Simulation summary

| Crystal | Space group | Theory | Remark | Result |
|---|---|---|---|---|
| Mg5Y | Cmmm | PBEsol | - | unit-cell volume (Z = 2) 288.1 Å³ |
| La2OS2 | P4/nmm | vdW-DF-C09 | - | unit-cell volume (Z = 2) 233.4 Å³; volume per atom 23.34 Å³ |
| C18H4Cl4As4S4 | P-1 | rVV10 | - | unit-cell volume (Z = 1) 539.4 Å³ |
| elpasolite cesium silver antimony chloride | - | BEEF-vdW | - | unit-cell volume 1328 Å³; number of formula units Z 4 |
| SnCu | P4/mmm | r2SCAN | doubtful: it relaxed to a cell whose proportions differ from the given one's by over 8% | unit-cell volume (Z = 1) 36.91 Å³ |
| inverse perovskite Ti3AlN | - | OFR2 | - | unit-cell volume 68.89 Å³; number of formula units Z 1 |
| ZrTaCSn | P-3m1 | r2SCAN | - | unit-cell volume 135.0 Å³; number of atoms in the cell 8; volume per atom 16.87 Å³ |
| NaAlTi3O8 | Cm | HSE06 | - | unit-cell volume (Z = 2) 277.2 Å³ |
| Li2YO6I | R-3 | PBEsol | - | unit-cell volume (hexagonal axes, Z = 3) 346.3 Å³ |
| Zr3B4 | Immm | r2SCAN | - | unit-cell volume (Z = 2) 169.8 Å³ |
| alpha-manganese(II) sulfide | - | LDA | not the ground state; doubtful | unit-cell volume (Z = 4) 109.2 Å³ |
| AgAlS2 (silver aluminium sulfide) | Fdd2 | PET-OMat-S (machine-learned potential) | - | unit-cell volume (Z = 8) 692.3 Å³ |
| CaZnGa3 | I-4m2 | BEEF-vdW | - | unit-cell volume (Z = 2) 203.4 Å³ |
| CaAuIn3 | I4mm | SOGGA | - | unit-cell volume 243.8 Å³; number of atoms in the cell 10; volume per atom 24.38 Å³ |
| Ti5VC6 | C2/m | PBEsol | - | unit-cell volume 232.4 Å³; number of atoms in the cell 24 |
| C4H10N2O4 | P212121 | HSE06+D3 | - | unit-cell volume (80 atoms) 622.4 Å³ |
| Co3PdH | Pm-3m | PBE | - | unit-cell volume 50.20 Å³; number of atoms in the cell 5 |
| Rb2NiC2O6 | Fdd2 | PBE+U | - | unit-cell volume (88 atoms) 1451 Å³ |
| Na2Zn2TeO6 | C2221 | r2SCAN | - | unit-cell volume 534.2 Å³; number of formula units Z 4; volume per atom 12.14 Å³ |
| AgZn2GaS4 | I-42m | HSE06 | - | unit-cell volume 333.2 Å³; number of atoms in the cell 16 |
| YAg3Ga3 | P21/m | r2SCAN | - | unit-cell volume 259.3 Å³; number of atoms in the cell 14; volume per atom 18.52 Å³ |
| MnFeCoGe | F-43m | r2SCAN | - | unit-cell volume 182.4 Å³; number of formula units Z 4 |
| K3NaNi2Se4 | Pmm2 | r²SCAN+rVV10 | - | unit-cell volume 240.3 Å³; number of atoms in the cell 10 |
| La2Er2In2O | I4/mmm | HSEsol | - | unit-cell volume 367.8 Å³; number of formula units Z 2; volume per atom 26.27 Å³ |